Computed values

DFT-HSE06 run on monoclinic Sn2TeSe3 (20-1) (Pm), Sn-terminated, with Se, Se, Sn and Te beneath, from the bulk band edges finished: surface electron affinity χ = 5.1 eV
r²SCAN+rVV10 run on tetragonal Cs3Ta2OCl10 (I4/mmm) finished: Vzz at the Ta nucleus = -31.9 ×10²¹ V/m², η of the EFG at Ta = 0.70, Ta NQCC (absolute value) = 2444 MHz, highest NQR transition frequency for Ta = 497 MHz, Vzz at the O nucleus = -0.29 ×10²¹ V/m², η of the EFG at O = 0.87